| Compound | Symmetry | Functional | Mean distance from Se to its 2 nearest neighbours [Å] |
|---|---|---|---|
| Sb2N2TeSe | P-1 | rVV10 | 2.670 |